Calculations on tetragonal MoSbBi (I4/mmm, no. 139) with HSE06+D3(BJ) yield a ΔH_f of 0.07 eV/atom.
With SCAN, we obtain for orthorhombic Ba2Lu2O5 (Ima2, no. 46) (remark: doubtful: it includes the strain energy of another functional's geometry) a ΔH_f of -3.43 eV/atom.
Calculations on NiFe5In6O18 (P-62m) with r2SCAN+U+rVV10 yield a ΔH_f of -1.74 eV/atom.
With DFT (PBEsol), we obtain for orthorhombic SrTa2O6 (Pnma, no. 62) a ΔH_f of -3.09 eV/atom.
With hybrid DFT (HSE06), we obtain for HfV2Ga4 (I4/mmm) a ΔH_f of -0.44 eV/atom.
With DFT (r2SCAN), we obtain for orthorhombic AlZr6N4 (Cmcm, no. 63) a ΔH_f of -1.51 eV/atom.
Calculations on tetragonal NiAu2In (I4/mmm, no. 139) with DFT (r2SCAN) yield a ΔH_f of -0.05 eV/atom.
Calculations on Sr2LaIrO6 (C2/m) with DFT (r2SCAN) yield a ΔH_f of -2.50 eV/atom.